DFT results

Within DFT (PBE), orthorhombic Li3CuO2(O2) (Cmcm) is found to have a conventional cell volume (32 atoms) of 298.2 Å³.
LaRh2InBi (I4mm) was studied in DFT (PBE), where its cell volume V equals 239.9 Å³ and its number of atoms in the cell equals 10.
trigonal CIPSe (CuInP2Se6) (P31c) was studied in r2SCAN meta-GGA, where its cell volume (20 atoms) equals 506.2 Å³.
Within r2SCAN+rVV10, β-gold monoselenide is found to have a cell volume of 187.4 Å³ and a number of formula units Z of 4.
hexagonal BaRh2Zn3 (P6/mmm) was studied in r2SCAN meta-GGA, where its unit cell volume (6 atoms) equals 113.2 Å³.
rhombohedral RuCo2NiSi8 (R3m) was studied in DFT (PBEsol), where its unit-cell volume (hexagonal axes) equals 473.2 Å³ and its number of atoms in the cell equals 36.
Within DFT (PBE), rhombohedral AlBPSb (R3m) is found to have a cell volume V (hexagonal axes, Z = 3) of 238.1 Å³.
Within r2SCAN meta-GGA, tetragonal Li2PrGe2 (I4/mmm) is found to have a unit-cell volume (10 atoms) of 199.9 Å³.
orthorhombic zirconia (ZrO2) (Pnma) was studied in r2SCAN meta-GGA, where its cell volume V (12 atoms) equals 254.1 Å³.
Within DFT (PBEsol), trigonal Ba2EuSi6 (P-3m1) is found to have a cell volume V (9 atoms) of 206.6 Å³.
Within r2SCAN meta-GGA, trigonal Cs2LiRhH6 (P-3m1) is found to have a unit-cell volume (10 atoms) of 167.4 Å³ and a volume per atom of 16.74 Å³.
triclinic Li2TlMgBr6 (P-1) was studied in r2SCAN+rVV10, where its unit cell volume equals 532.6 Å³, its number of atoms in the cell equals 20 and its volume per atom equals 26.63 Å³.
tetragonal Zr3Sb4 (I4/mmm) was studied in PET-OMAD-S (machine-learned potential), where its unit cell volume (Z = 2) equals 316.6 Å³.
black orthorhombic cesium lead iodide was studied in SevenNet-0 (machine-learned potential), where its volume of the conventional unit cell (Z = 4) equals 988.7 Å³.
Within PET-OMAD-S (machine-learned potential), monoclinic TiAu6Sn (C2/m) is found to have a volume of the unit cell (16 atoms) of 280.2 Å³ and a volume per atom of 17.51 Å³.
orthorhombic WSnS4 (Pmmn) was studied in DFT-LDA (remark: doubtful: it relaxed to a cell whose proportions differ from the given one's by over 8%), where its cell volume V (12 atoms) equals 234.9 Å³.
orthorhombic Mo3WN2 (Pmm2) was studied in r2SCAN+SOC, where its unit cell volume equals 71.89 Å³ and its number of formula units Z equals 1.
Within DFT (PBEsol), hexagonal platinum monogermanide (PtGe) (P6_3mc) is found to have a unit cell volume (4 atoms) of 66.75 Å³ and a volume per atom of 16.69 Å³.
Bi3InS6 (P21/m) was studied in r2SCAN+rVV10, where its unit cell volume (Z = 2) equals 499.2 Å³.
A15 V3Ir (Pm-3n) was studied in r2SCAN meta-GGA, where its unit cell volume equals 107.6 Å³, its number of formula units Z equals 2 and its volume per atom equals 13.45 Å³.
Within r2SCAN0, CdI2-type vanadium(II) chloride (P-3m1) is found to have a cell volume of 69.00 Å³, a number of formula units Z of 1 and a volume per atom of 23.00 Å³.
tetragonal Mg2CdZnS4 (P4mm) was studied in RPBE+D3+U, where its unit-cell volume equals 144.5 Å³, its number of formula units Z equals 1 and its volume per atom equals 18.06 Å³.
Pb3ZrTi2O9 (Pmm2) was studied in PET-MAD-S 1.6 (machine-learned potential), where its unit cell volume equals 202.8 Å³ and its number of formula units Z equals 1.
Within DFT (PBE), orthorhombic K2CuNbSe4 (Fddd) is found to have a unit cell volume (64 atoms) of 1948 Å³.
Within DFT (PBEsol), MgLa3O (Pm-3m) is found to have a unit-cell volume of 128.4 Å³, a number of atoms in the cell of 5 and a volume per atom of 25.68 Å³.
Cu2ZnAs2 (P1) was studied in r2SCAN+rVV10, where its unit-cell volume equals 1368 Å³ and its number of formula units Z equals 15.
orthorhombic CdZn2S2Se (Imm2) was studied in Stillinger-Weber (force field), where its volume of the unit cell (12 atoms) equals 268.0 Å³ and its volume per atom equals 22.34 Å³.
YRh2GaPb (P4/nmm) was studied in HSE06 hybrid DFT (remark: doubtful: it relaxed to a cell whose proportions differ from the given one's by over 8%), where its cell volume equals 198.3 Å³ and its number of formula units Z equals 2.
Within r2SCAN meta-GGA, Ca4Pd3PtZn2 (C2) is found to have a volume of the conventional unit cell (20 atoms) of 422.1 Å³ and a volume per atom of 21.10 Å³.
TiRhZn (C2/c) was studied in r2SCAN+SOC, where its volume of the conventional unit cell (12 atoms) equals 173.0 Å³.
monoclinic Li6O2(O2) (P2_1/c) was studied in r2SCAN meta-GGA, where its volume of the unit cell equals 165.6 Å³ and its number of formula units Z equals 2.
trigonal AuCuAg (P3m1) was studied in r2SCAN-L, where its cell volume equals 48.31 Å³ and its number of formula units Z equals 1.